We ran DFT-r2SCAN on 3R-molybdenum diselenide and found that its dimensionless Fröhlich hole–LO-phonon coupling strength is 0.031 and its Frohlich parameter (electron) is 0.026. We ran DFT-r2SCAN on Th3P4 (I-43d) and found that its dimensionless Fröhlich hole–LO-phonon coupling strength is 0.43 and its Frohlich parameter (electron) is 0.27. When magnesium cyanamide (R-3m) is calculated with DFT-r2SCAN, the dimensionless Fröhlich hole–LO-phonon coupling strength is 3.3 and the Frohlich parameter (electron) is 2.7.